r2SCAN meta-GGA gives tetragonal AlCe4Si3O16 in #115 a ΔE_f of -3.24 eV atom⁻¹.
r2SCAN meta-GGA gives triclinic Pt4PbSr4O11 in #2 an average partial charge on strontium by Bader partitioning of 1.61 e, an average partial charge on lead by Bader partitioning of 1.21 e, an average partial charge on platinum by Bader partitioning of 1.12 e and an average partial charge on oxygen by Bader partitioning of -1.10 e.
r2SCAN meta-GGA predicts that rhombohedral PtSr4O6 in #167 (T = 300 K) has a median MFP of heat-carrying phonons of 22 nm, a thermal-conductivity-weighted median phonon group velocity of 2.6 km/s and a median relaxation time of heat-carrying phonons of 7.1 ps.
r2SCAN meta-GGA gives monoclinic InAuAg4 in #12 a plasma frequency ω_p of 7.93 eV, an rms electron group velocity at E_F of 12.6 ×10⁵ m/s, a figure of merit ρ_0λ of 10.2 ×10⁻¹⁶ Ω m², a smallest principal plasma frequency of 7.75 eV, a maximum Drude plasma frequency of 8.17 eV and an electrical resistivity times electron mean free path (ρ·λ) for transport along the best axis of 9.94 ×10⁻¹⁶ Ω m².
PET-OMat-S (machine-learned potential) gives hexagonal Pt7Ti in #187 a ΔE_f of -0.40 eV atom⁻¹.
r²SCAN+SOC gives electron transport in monoclinic IrSi3P3 in #4 a peak relaxation-time-normalized power factor at 300 K of 13 ×10¹⁰ W/(m K² s), a peak relaxation-time-normalized power factor at 600 K of 30 ×10¹⁰ W/(m K² s) and a peak relaxation-time-normalized power factor at 900 K of 38 ×10¹⁰ W/(m K² s).
DFT (PBEsol) predicts that chalcopyrite SnZnSb2 (-1% [110] uniaxial strain) has a frequency of the lowest Γ-point optical mode (negative values denote imaginary frequencies) of 42.87 1/cm.
HSE06 hybrid DFT gives hexagonal antiperovskite BiBa3N a calculated minimum direct energy gap of 1.45 eV.
r²SCAN+rVV10 shifted to the HSE06 gap gives triclinic C6H16Cl6N4O4Re in #2 an index of refraction at 589 nm for light polarized 62° from the c-axis of 1.70, an index of refraction at 589 nm for light polarized 30° from the c-axis of 1.84 and a refractive index n at 33° from [010] (λ = 589 nm) of 2.02.
HSE06 hybrid DFT gives orthorhombic FeCo2F8 in #42 a calculated band-gap energy of 2.02 eV.
r2SCAN meta-GGA predicts that AgAlSiO4 in I-4 (at 300 K) has a lattice contribution to the thermal conductivity along a within one grain of size 100 nm of 3.2 W m⁻¹ K⁻¹, a lattice thermal conductivity along the b axis within a single 100 nm grain of 3.2 W m⁻¹ K⁻¹ and a lattice thermal conductivity κ_L of an individual 100 nm crystallite along the c axis of 2.8 W m⁻¹ K⁻¹.
r²SCAN+U predicts that CrAlMgO4 spinel in #74 has a hull distance of 2 meV atom⁻¹ and a ρ_calc of 4.00 g cm⁻³.
strained cells' stresses (r²SCAN+rVV10) predicts that monoclinic AgCsTe2 in #12 has a longitudinal (P-wave) modulus fed into AMSET of 32 GPa.
r2SCAN meta-GGA gives orthorhombic FeVSi in #38 (remark: metallic, and in good metals electrons carry most of the heat) a ratio of bulk to shear moduli (K/G) of 1.81, a longitudinal sound velocity v_L of 7.18 km/s, a transverse sound velocity of 4.05 km/s, a Debye-averaged speed of sound of 4.50 km/s, a Debye temperature θ_D of 582 K and a lower limit of lattice thermal conductivity of 1.6 W m⁻¹ K⁻¹.
r2SCAN meta-GGA gives orthorhombic Rh2NiTi2 in #36 a real permittivity ε′ at 633 nm of 7.6 and an absorptive part ε_2 of the complex permittivity for 633 nm light of 29.
r2SCAN meta-GGA gives the (10-11) surface plane of rhombohedral Ir4SiTe7 in #146 a specific surface energy of 0.60 J/m².
MS2 predicts that Sn substituting for As (next to 3 Al and 1 In) in In2Al4As3Sb3 in P1 (1 in 6) (remark: doubtful: it includes the strain energy of another functional's geometry) has a ΔE_sub of 1.60 eV.
r2SCAN meta-GGA predicts that tetragonal SnAlAg2 in #123 has a DOS at the Fermi level of 0.31 per eV per atom.
r2SCAN meta-GGA predicts that Sc10Ge3Te3 in P-62m has an atomic volume of 21.3 Å3/atom.
r²SCAN+rVV10 with HSE06 band edges predicts that a Mg-on-Ca antisite defect in monoclinic MgCa5Te6 in #12 (Wyckoff position 4h (0, 0.17, 0.5), at the chemical potential limit most favourable to the defect) has a formation energy at the VBM for charge state 0 of 0.15 eV.
r2SCAN meta-GGA gives orthorhombic Au2CaGe in #63 a product of resistivity and electron mean free path along the least favourable axis of 33.6 ×10⁻¹⁶ Ω m².
HSE06 hybrid DFT predicts that wurtzite-derived MoZn3N4 has a calculated minimum direct energy gap of 3.55 eV.
MACE-MPA-0 (machine-learned potential) gives cubic Co4FeZr in #216 an energy of mixing ΔE_mix (reference states: ZrCo5 and ZrFe5, both in space group F-43m) of -39.41 meV atom⁻¹, a Poisson's ratio (Voigt–Reuss–Hill average) of 0.350, a longitudinal acoustic velocity (polycrystalline average) of 5.833 km/s, a polycrystalline transverse sound velocity of 2.803 km/s and a Debye temperature (elastic) of 399.5 K.
HSE06+SOC gives hole carriers in trigonal HgAs2O6 in #162 a thermoelectric power (TEP) at 900 K with doping of 1e+18 per cubic centimetre of 825 uV/K, a thermoelectric power (TEP) at 900 K with doping of 1e+19 per cubic centimetre of 627 uV/K, a thermoelectric power (TEP) at 900 K with doping of 1e+20 per cubic centimetre of 428 uV/K and a thermoelectric power (TEP) at 900 K with doping of 1e+21 per cubic centimetre of 229 uV/K.